Calculated properties

Ta₃Si₂ [P4/mbm, No. 127] by DFT (r2SCAN) -> average interband ε2 from 800 to 2500 nm 38.4, spectrally averaged (700–1350 nm) volume-normalised absorption of a small nanosphere in water 4.7 μm² per μm³, spectrally averaged (400–700 nm) volume-normalised absorption of a small nanosphere in water 14.2 μm² per μm³